At the DFT (PBE) level, monoclinic Li2FeCrO4 (C2/c) shows a ρ_calc of 4.28 g/cm3, a decomposition energy (negative if stable) of 15 meV/atom and an E_coh of 4.91 eV per atom.
According to r2SCAN+rVV10, triclinic Cs2Li2NiO4 (P-1) has a ρ_calc of 4.27 g/cm3, a decomposition energy (negative if stable) of 152 meV/atom and an E_coh of 3.76 eV per atom.
At the DFT (r2SCAN) level, full-Heusler Fe2NbAl (Fm-3m) shows a ρ_calc of 7.58 g/cm3, a decomposition energy (negative if stable) of 17 meV/atom and an E_coh of 5.06 eV per atom.
According to rev-vdW-DF2, monoclinic TaWS4 (Pm) has a ρ_calc of 7.38 g/cm3, a decomposition energy (negative if stable) of 8 meV/atom and a N(E_F) of 0.37 per eV per atom.